Computed values

* Cs2TcOF5 (space group I4mm): DFT (r2SCAN) magnetic moment 0.2 μB per atom
* Ti2Ni2Cu (space group P4/mbm): DFT (r2SCAN) magnetic moment 0.0 μB per atom